First-principles data

At the PET-OMAD-S+D3(BJ) (machine-learned potential) level, Ti2CaBaO6 (#225) shows a cell volume of 469.3 Å³, a number of formula units Z of 4 and a volume per atom of 11.73 Å³.